First-principles data

DFT (r2SCAN) run on Nb-Co-Rh-Ga compound NbCoRhGa (F-43m) finished: Ga 4s orbital occupancy per atom = 1.1, occupied Ga 4s band center relative to the Fermi level = -7.79 eV, Ga 4p orbital occupancy per atom = 2.5, occupied Ga 4p band center relative to the Fermi level = -3.75 eV
DFT (r2SCAN) run on Rh8AuB5 (C2/m) finished: Rh 4d orbital occupancy per atom = 8.2, occupied Rh 4d band center relative to the Fermi level = -2.91 eV, Au 5d orbital occupancy per atom = 9.7, occupied Au 5d band center relative to the Fermi level = -4.05 eV, B 2p orbital occupancy per atom = 2.2, occupied B 2p band center relative to the Fermi level = -4.81 eV
DFT (r2SCAN) run on SrPdZn2Ge (strontium palladium zinc germanide) (Imm2) finished: Ge 4p orbital occupancy per atom = 3.8, occupied Ge 4p band center relative to the Fermi level = -2.68 eV
DFT (r2SCAN) run on Ag-Au-Ga compound AgAu14Ga (Amm2) finished: Ga 4p orbital occupancy per atom = 2.5, occupied Ga 4p band center relative to the Fermi level = -4.27 eV
DFT (r2SCAN) run on HfAgGe (hafnium silver germanide) (I4/mmm) finished: Ge 4p orbital occupancy per atom = 3.2, occupied Ge 4p band center relative to the Fermi level = -3.27 eV
r2SCAN+U run on InV(PO4)2 (C2/m) finished: In 5s orbital occupancy per atom = 0.5, band center ε_5s − E_VBM of occupied In states = -7.51 eV, In 5p orbital occupancy per atom = 0.7, band center ε_5p − E_VBM of occupied In states = -6.08 eV, V 3d orbital occupancy per atom = 3.0, band center ε_3d − E_VBM of occupied V states = -2.20 eV
DFT (r2SCAN) run on Ba8Y3Pt4O18 (barium yttrium platinum oxide) (Pm-3m) finished: Ba 5p orbital occupancy per atom = 5.9, occupied Ba 5p band center relative to the Fermi level = -12.55 eV, Y 4d orbital occupancy per atom = 1.4, occupied Y 4d band center relative to the Fermi level = -3.62 eV, Pt 5d orbital occupancy per atom = 8.0, occupied Pt 5d band center relative to the Fermi level = -3.18 eV
r2SCAN+rVV10 run on C10H6O2N2F6 (P-1) finished: C 2p orbital occupancy per atom = 2.3, band center ε_2p − E_VBM of occupied C states = -5.72 eV, H 1s orbital occupancy per atom = 0.6, band center ε_1s − E_VBM of occupied H states = -6.61 eV, O 2p orbital occupancy per atom = 4.6, band center ε_2p − E_VBM of occupied O states = -3.71 eV
DFT (r2SCAN) run on Ag2Zn8Ga (C2/m) finished: Ga 4p orbital occupancy per atom = 3.4, occupied Ga 4p band center relative to the Fermi level = -4.01 eV
r2SCAN+rVV10 run on Y5Rh2Te2 (Cmce) finished: Te 5p orbital occupancy per atom = 4.6, occupied Te 5p band center relative to the Fermi level = -3.99 eV
DFT (r2SCAN) run on Zr5Ga2Al (I4/mcm) finished: Zr 4d orbital occupancy per atom = 3.0, occupied Zr 4d band center relative to the Fermi level = -1.37 eV, Ga 4s orbital occupancy per atom = 1.1, occupied Ga 4s band center relative to the Fermi level = -6.52 eV, Ga 4p orbital occupancy per atom = 2.4, occupied Ga 4p band center relative to the Fermi level = -2.07 eV
DFT (r2SCAN) run on K3TlSc2O6 (potassium thallium scandium oxide) (C2/m) finished: K 3p orbital occupancy per atom = 6.0, band center ε_3p − E_VBM of occupied K states = -12.29 eV, Tl 6s orbital occupancy per atom = 0.9, band center ε_6s − E_VBM of occupied Tl states = -5.03 eV, Tl 6p orbital occupancy per atom = 0.7, band center ε_6p − E_VBM of occupied Tl states = -2.41 eV
DFT (r2SCAN) run on Mg-Ir-Ga compound Mg3Ir2Ga (Fd-3m) finished: Ir 5d orbital occupancy per atom = 8.5, occupied Ir 5d band center relative to the Fermi level = -2.44 eV, Ga 4s orbital occupancy per atom = 1.3, occupied Ga 4s band center relative to the Fermi level = -7.38 eV, Ga 4p orbital occupancy per atom = 2.6, occupied Ga 4p band center relative to the Fermi level = -4.26 eV
r2SCAN+rVV10 run on Ba6As3N (R-3) finished: N 2p orbital occupancy per atom = 4.8, band center ε_2p − E_VBM of occupied N states = -0.56 eV
DFT (r2SCAN) run on RbLiCrO4 (P63) finished: Rb 4p orbital occupancy per atom = 6.0, band center ε_4p − E_VBM of occupied Rb states = -8.23 eV, Cr 3d orbital occupancy per atom = 3.9, band center ε_3d − E_VBM of occupied Cr states = -3.39 eV, O 2p orbital occupancy per atom = 4.8, band center ε_2p − E_VBM of occupied O states = -1.77 eV
DFT (r2SCAN) run on Mn-Pd-Cu compound MnPd2Cu (P4/mmm) finished: Mn 3d orbital occupancy per atom = 5.4, occupied Mn 3d band center relative to the Fermi level = -2.96 eV, Pd 4d orbital occupancy per atom = 9.5, occupied Pd 4d band center relative to the Fermi level = -2.87 eV, Cu 3d orbital occupancy per atom = 9.8, occupied Cu 3d band center relative to the Fermi level = -2.28 eV
r2SCAN+U+rVV10 run on C2H14CuF8N2O4V2 (P-1) finished: V 3d orbital occupancy per atom = 2.9, band center ε_3d − E_VBM of occupied V states = -3.41 eV, C 2p orbital occupancy per atom = 2.9, band center ε_2p − E_VBM of occupied C states = -6.13 eV, O 2p orbital occupancy per atom = 4.8, band center ε_2p − E_VBM of occupied O states = -4.39 eV
DFT (r2SCAN) run on Mg-Ag-Zn compound MgAg6Zn8 (R-3) finished: Ag 4d orbital occupancy per atom = 9.9, occupied Ag 4d band center relative to the Fermi level = -5.14 eV, Zn 3d orbital occupancy per atom = 10, occupied Zn 3d band center relative to the Fermi level = -7.65 eV
DFT (r2SCAN) run on CaMgGa2 (P4/mmm) finished: Ga 4s orbital occupancy per atom = 1.5, occupied Ga 4s band center relative to the Fermi level = -5.95 eV, Ga 4p orbital occupancy per atom = 2.8, occupied Ga 4p band center relative to the Fermi level = -2.34 eV
r2SCAN+rVV10 run on B2TeO5 (C2/c) finished: B 2p orbital occupancy per atom = 1.1, band center ε_2p − E_VBM of occupied B states = -4.81 eV, Te 5s orbital occupancy per atom = 1.5, band center ε_5s − E_VBM of occupied Te states = -8.23 eV, Te 5p orbital occupancy per atom = 1.8, band center ε_5p − E_VBM of occupied Te states = -4.58 eV
DFT (r2SCAN) run on Sc-Ir-Sn compound Sc3Ir2Sn3 (P-62m) finished: Sc 3d orbital occupancy per atom = 1.9, occupied Sc 3d band center relative to the Fermi level = -2.37 eV, Ir 5d orbital occupancy per atom = 8.1, occupied Ir 5d band center relative to the Fermi level = -2.68 eV, Sn 5s orbital occupancy per atom = 1.4, occupied Sn 5s band center relative to the Fermi level = -7.76 eV
DFT (r2SCAN) run on Y-Pd-In compound YPd4In3 (P4/mmm) finished: Y 4d orbital occupancy per atom = 1.9, occupied Y 4d band center relative to the Fermi level = -3.01 eV, Pd 4d orbital occupancy per atom = 9.3, occupied Pd 4d band center relative to the Fermi level = -3.30 eV, In 5s orbital occupancy per atom = 1.1, occupied In 5s band center relative to the Fermi level = -6.38 eV
DFT (r2SCAN) run on Y6Mn2In (Immm) finished: In 5p orbital occupancy per atom = 2.7, occupied In 5p band center relative to the Fermi level = -1.63 eV
r2SCAN+rVV10 run on La2CoC (lanthanum cobalt carbide) (Immm) finished: La 5d orbital occupancy per atom = 2.1, occupied La 5d band center relative to the Fermi level = -1.81 eV, La 4f orbital occupancy per atom = 0.2, occupied La 4f band center relative to the Fermi level = -1.77 eV, Co 3d orbital occupancy per atom = 7.7, occupied Co 3d band center relative to the Fermi level = -1.96 eV
DFT (r2SCAN) run on Re2SbO6 (C2/c) finished: Re 5d orbital occupancy per atom = 4.5, occupied Re 5d band center relative to the Fermi level = -5.08 eV, Sb 5s orbital occupancy per atom = 1.6, occupied Sb 5s band center relative to the Fermi level = -7.79 eV, Sb 5p orbital occupancy per atom = 1.4, occupied Sb 5p band center relative to the Fermi level = -5.47 eV
DFT (r2SCAN) run on Ca-Zn compound CaZn6 (Pnma) finished: Zn 3d orbital occupancy per atom = 10, occupied Zn 3d band center relative to the Fermi level = -7.85 eV
DFT (r2SCAN) run on Zr3As2P (Immm) finished: Zr 4d orbital occupancy per atom = 3.1, occupied Zr 4d band center relative to the Fermi level = -3.37 eV, As 4s orbital occupancy per atom = 1.5, occupied As 4s band center relative to the Fermi level = -11.85 eV, As 4p orbital occupancy per atom = 3.8, occupied As 4p band center relative to the Fermi level = -3.87 eV
r2SCAN+rVV10 run on Cs2PbTeSe (P21/m) finished: Cs 5p orbital occupancy per atom = 6.0, band center ε_5p − E_VBM of occupied Cs states = -8.47 eV, Pb 6s orbital occupancy per atom = 1.8, band center ε_6s − E_VBM of occupied Pb states = -7.49 eV, Pb 6p orbital occupancy per atom = 2.0, Te 5s orbital occupancy per atom = 1.8
DFT (r2SCAN) run on Ca-Ni-Al compound CaNi4Al8 (I4/mmm) finished: Ni 3d orbital occupancy per atom = 8.9, occupied Ni 3d band center relative to the Fermi level = -2.31 eV, Al 3p orbital occupancy per atom = 2.4, occupied Al 3p band center relative to the Fermi level = -3.89 eV
DFT (r2SCAN) run on Hf-Ni-Ir-Pt compound HfNiIrPt (Pmmm) finished: Pt 5d orbital occupancy per atom = 8.9, occupied Pt 5d band center relative to the Fermi level = -4.05 eV
r2SCAN+rVV10 run on LiAgI2 (P3m1) finished: Ag 4d orbital occupancy per atom = 9.9, band center ε_4d − E_VBM of occupied Ag states = -2.81 eV, I 5p orbital occupancy per atom = 5.6, band center ε_5p − E_VBM of occupied I states = -2.22 eV
DFT (r2SCAN) run on Gd2Ir3Ge5 (gadolinium iridium germanide) (Ibam) finished: Ge 4s orbital occupancy per atom = 1.4, occupied Ge 4s band center relative to the Fermi level = -9.36 eV, Ge 4p orbital occupancy per atom = 2.7, occupied Ge 4p band center relative to the Fermi level = -4.00 eV